Calculated properties

monoclinic Sm₆WMo₅O₁₈ [P2₁, monoclinic] | r²SCAN+U | cell volume V (60 atoms) 769.2 Å³
monoclinic La₂Si₂O₇ [C2/m, monoclinic] | DFT (r2SCAN) | cell volume V 323.4 Å³ | number of formula units Z 2
tetragonal Hf₅ScRu₄Ni₂ [I4/mmm, tetragonal] | MACE-MPA-0 (machine-learned potential) | cell volume V 400.2 Å³ | number of atoms in the cell 24
K2PdTe2 [Cmc21] | DFT (r2SCAN) | cell volume V (20 atoms) 674.9 Å³
Heusler ScCu₂In [Fm3̄m, cubic] | rMS-RPBEl | cell volume V (Z = 4) 261.1 Å³ | volume per atom 16.32 Å³
trigonal Hg₆SSe₅ [P3m1, trigonal] | PET-OMat-S (machine-learned potential) | cell volume V 362.3 Å³ | number of atoms in the cell 12
orthorhombic WTeO₆ [Cmmm, orthorhombic] | DFT (r2SCAN) | cell volume V 701.4 Å³ | number of atoms in the cell 48 | volume per atom 14.61 Å³
In5N2PAs2 [Imm2] | DFT (r2SCAN) | cell volume V (20 atoms) 438.9 Å³ | volume per atom 21.95 Å³